DFT results

Formula	Symmetry	Case	Theory	Remark	Result	lab value
orthorhombic AuSbO4	Cmmm	-	r2SCAN+rVV10	-	occupation n_2p per O atom 5.0; centroid of the occupied O 2p PDOS (E_VBM = 0) -3.24 eV	-
trigonal KOsTeO6	P312	-	r²SCAN	-	avg. Bader vol. (K) 20.7 Å^3; avg. Bader vol. (Os) 11.1 Å^3; avg. Bader vol. (Te) 9.1 Å^3; avg. Bader vol. (O) 15.8 Å^3	-
CoAsO4	C2/m	-	evGW0@PBEsol	-	calculated E_g^dir 2.916 eV	-
Ca4AsSeSCl	I-4m2	+1% uniaxial strain along [100]	PBEsol	-	lowest zone-centre optic mode frequency (negative when imaginary) 88.92 cm⁻¹	-
trigonal SrMgZn2Ge2	P-3m1	-	r²SCAN	-	absorptive part of the interband relative permittivity at 3 eV 22; absorptive part of the interband relative permittivity at 5 eV 5.7	-
rhombohedral Tl2SrCaBr6	R3	-	r2SCAN+rVV10	-	E_form -1.77 eV atom⁻¹	-
tetragonal NaPtGa2Al4	P4/mmm	-	r²SCAN	-	ρ 5.18 g/cm^3; E_coh 3.82 eV atom⁻¹; density of states at the Fermi energy 0.284 per eV per atom	-
monoclinic C2H8AgClN2O4	P2_1/c	-	HSE06	-	calculated band gap E_g 5.15 eV	-
monoclinic Hf2Ti3Si4	P2_1/c	Al_Si (next to 3 Hf, 1 Si and 5 Ti), Al doping level: 6.25%	PBEsol	-	N(E) within ~0.4 eV of E_F 0.626 states/eV per atom	-
monoclinic CaN2Br2	C2/m	-	r2SCAN+rVV10	-	calcium electric field gradient (V_zz) 0.71 ×10²¹ V/m²; quadrupole asymmetry parameter for calcium 0.00; size of the Ca NMR quadrupolar coupling C_Q 0.699 MHz; highest NQR transition frequency for Ca 0.150 MHz; nitrogen electric field gradient (V_zz) -11.5 ×10²¹ V/m²; quadrupole asymmetry parameter for nitrogen 0.00	-
monoclinic GdLu3S6	P2_1/m	at T = 600 K	r²SCAN	-	third-order force as a percentage of the second-order force for classical thermal displacements 23; 100 × τ_4ph⁻¹/τ_total⁻¹ for heat-carrying modes 10; tunnelling contribution as a percentage of thermal conductivity 15	-
tetragonal Mg2NiAu	P4/mmm	-	r²SCAN	-	Ni spin moment magnitude (with SOC) 0.36 μB	-
Y3Pt4Al7	C2/m	-	r²SCAN	-	DOS at E_F 0.44 per eV per atom	-
A15 Zr3Sn	Pm-3n	neutral Va_Sn, in the tin-rich limit	r²SCAN	-	unrelaxed formation energy E_f 4.40 eV	-
4H-gallium(II) selenide	-	P_Se, 2b position, fractional coordinates 1/3, 2/3, 0.61	r2SCAN+rVV10 with HSE06 band edges	-	unpaired-electron count n_unp at a net charge of 0 1; unpaired-electron count n_unp at a net charge of -1 0.00	-
trigonal Rh2Ir	P-3m1	193Ir Mössbauer effect	r²SCAN	-	Ir isomer shift relative to Ir metal 0.46 mm/s	-
rhombohedral NpHAt2	R3m	-	r2SCAN+rVV10	-	net magnetization 0.00 μB/atom	-
Er2Si2O7	C2/m	-	HSE06	4f levels left out	calculated band gap E_g 6.59 eV	-
monoclinic Tl5AcS4	C2/m	-	r2SCAN+rVV10	-	ΔE_hull 35 meV/atom; E_coh 3.71 eV atom⁻¹; ρ 7.62 g/cm^3; ΔE_f with SOC -0.862 eV atom⁻¹	-
monoclinic V4Mo2Ga3C3	C2/c	-	r²SCAN	-	E_form -0.44 eV atom⁻¹	-
ScZr4Ru5	P4/mmm	-	r²SCAN	-	volume-normalized absorption cross section of a small nanosphere in water (400–700 nm) 10 μm²/μm³; volume-normalized absorption cross section of a small nanosphere in water (700–1350 nm) 4.5 μm²/μm³	-
cubic HfCu3S4	P-43m	-	PBEsol+SOC	-	N(E) within ~0.2 eV of E_F 1.014 states/eV per atom	-
rhombohedral Ba7Bi(BO3)6	R-3	-	r²SCAN	-	single-axis rms displacement u_rms (Ba, 298 K) 0.105 Å; single-axis rms displacement u_rms (Bi, 298 K) 0.086 Å; single-axis rms displacement u_rms (B, 298 K) 0.095 Å; single-axis rms displacement u_rms (O, 298 K) 0.119 Å	-
hexagonal zinc sulphide	P6_3mc	-	r²SCAN	-	lattice parameter a 3.810 Å; length of lattice vector c 43.58 Å; ρ 4.134 g/cm^3; mean nearest-neighbor separation 2.333 Å; shortest S nearest-neighbour distance 2.333 Å; longest center-to-vertex distance in the S coordination polyhedron 2.337 Å	ZnS (wurtzite, P63mc): density 4.1 g/cm³ (300 K)